DFT results

rVV10 predicts that Pd$_{3}$TeS$_{2}$Se$_{3}$ in P3m1 has a lowest optical phonon at the zone centre (negative if imaginary) of 32.02 cm⁻¹. HSE06 hybrid DFT gives KLi$_{2}$F$_{3}$ in Immm (-1.6% biaxial strain in the (010) plane) a lowest optical phonon at the zone centre (negative if imaginary) of 93.26 cm⁻¹.